Computed values

1T-MoTe2 by PBEsol+DMFT -> Sommerfeld coefficient γ 3.231 mJ/(mol K²)
Ba3RhZn [Pmmn] by r²SCAN+rVV10 -> formation energy relative to the convex hull 78 meV atom⁻¹, cohesive energy of the solid 3.02 eV/atom, N(EF) 1.02 per eV per atom, band-structure Sommerfeld coefficient γ_band 12.00 mJ/(mol K²), theoretical density 5.15 g/cm3
TiSbSe3 [Pnma, orthorhombic] by r²SCAN+rVV10 -> formation energy relative to the convex hull 45 meV atom⁻¹, cohesive energy of the solid 4.00 eV/atom, N(EF) 0.12 per eV per atom, band-structure Sommerfeld coefficient γ_band 1.35 mJ/(mol K²), theoretical density 5.52 g/cm3, energy of formation including the spin-orbit interaction -0.830 eV/atom
Ba5Ag4Zn [P4/mmm, tetragonal] by r2SCAN meta-GGA -> formation energy relative to the convex hull 40 meV atom⁻¹, cohesive energy of the solid 2.53 eV/atom, N(EF) 0.91 per eV per atom, band-structure Sommerfeld coefficient γ_band 21.4 mJ/(mol K²), theoretical density 5.79 g/cm3
Hf2N [R-3m, rhombohedral] by DFT (PBEsol) -> lowest zone-center optical phonon frequency (negative if imaginary) 121.2 cm^-1, average linear CTE at 300 K 5.899 ×10⁻⁶ K⁻¹, Grüneisen parameter at 300 K 1.351, heat capacity at 300 K under constant pressure 65.37 J/(mol K), entropy at 298.15 K 84.87 J/(mol K)
HoPt2Si2 [P4/nmm, tetragonal] by r2SCAN meta-GGA (remark: 4f levels left out) -> formation energy relative to the convex hull 0.0 meV atom⁻¹, N(EF) 0.44 per eV per atom, band-structure Sommerfeld coefficient γ_band 5.15 mJ/(mol K²), theoretical density 11.95 g/cm3, energy of formation including the spin-orbit interaction -1.134 eV/atom
ZnRh2Te4 [Fd-3m, cubic] by r²SCAN+rVV10 -> S_vib(50 K) 28.0 J/(mol K), S_vib(100 K) 90.3 J/(mol K), S_vib(200 K) 189.0 J/(mol K), S_vib(298 K) 254.1 J/(mol K), S_vib(600 K) 373.1 J/(mol K), S_vib(1000 K) 462.0 J/(mol K)
CaNiSi3 [Cmmm] by PBEsol+DMFT -> Sommerfeld coefficient γ 3.770 mJ/(mol K²)